DFT results

* Y₃C₂ (No. 166), (0001) facet, Y termination above C: r2SCAN+rVV10 outward relaxation of surface Y atoms relative to the slab center -0.04 Å
* TaSi (No. 71), (110) facet, Si termination above 2 Ta: r²SCAN outward relaxation of surface Si atoms relative to the slab center -0.06 Å